Computed values

formula  symmetry  method  largest phonon frequency in the Brillouin zone [cm^-1]  maximum ωLO(Γ) [cm^-1]  phonon band centre [cm^-1]  Debye characteristic temperature from the first moment of the phonon spectrum [K]  width of the largest phonon bandgap [cm^-1]  vibrational zero-point energy [meV atom⁻¹]
orthorhombic CrNa2O4  Cmcm  r2SCAN meta-GGA  1012  1012  358  688  450  66.7